{"formula": "Nb2Al", "sg": "P63/mmc", "xc": "TPSS", "unit cell volume (6 atoms) [Å³]": 102.5, "volume per atom [Å³]": 17.08}
{"formula": "LiO8", "sg": "F222", "xc": "r2SCAN meta-GGA", "cell volume V (Z = 4) [Å³]": 363.1}